Calculated properties

formula & symmetry & system & theory & remark & result \\
\hline
SrIrF6·2H2O & P2_1/c, monoclinic & - & r2SCAN & - & shear modulus 11.2 GPa; Young's modulus 29.3 GPa; Poisson ratio 0.30; density 4.42 g/cm³; hydrostatic bulk modulus 24.4 GPa; universal anisotropy index 1.5 \\
N2 Pt1 Sr2 & I4/mmm, tetragonal & - & r2SCAN shifted to the HSE06 gap & - & onset of direct absorption at 10 per μm 1.95 eV; efficiency of an ideal solar cell 0.5 μm thick by direct absorption 23.5 % \\
Ba3CaSe4 & P4/mmm & - & PET-OMat-S (machine-learned potential) & - & lowest optical phonon at the zone centre (negative if imaginary) 25.67 cm⁻¹ \\
Li4PdSbO6 & C2 & - & r2SCAN & - & formation energy -1.7 eV/atom \\
F12 Li1 Tl2 V3 & R-3m, rhombohedral & - & r2SCAN+U & - & hole mass (in the ab plane) 3.7 m_e \\
scheelite HfGeO4(001) & - & - & r2SCAN & - & surface ionization energy 7.9 eV \\
ordered Al0.75In0.25Se & Pm-3m, cubic & - & HSE06 & - & volume 21 Å³/atom \\
tetragonal SnO & - & Ga_Sn–Na_Sn pair & HSE06 & - & transition level above valence band (0/-2) 0.42 eV; transition level below conduction band (0/-2) 0.20 eV \\
H4FeO2Cl2 & C2/m & +3% uniaxial strain along [001], other dimensions held & r2SCAN & doubtful: the cells may be in different spin or electronic states, so their differences needn't come from the stated change & calculated band gap 1.0 eV \\
Ca2 O1 P2 Sr2 & I4/mmm, tetragonal & - & r2SCAN & - & field gradient Vzz (Sr) -2.83 ×10²¹ V/m²; field gradient's asymmetry (Sr) 0.00; quadrupole coupling size (Sr) 20.9 MHz; highest NQR line (Sr) 3.48 MHz; field gradient Vzz (Ca) -5.94 ×10²¹ V/m²; field gradient's asymmetry (Ca) 0.03 \\
matlockite-type BaIF & P4/nmm, tetragonal & - & r2SCAN+rVV10 & - & formation energy -3.2 eV/atom \\
Co1 P1 Sc1 & Pnma, orthorhombic & - & r2SCAN+SOC & - & spin magnetisation 0.25 T \\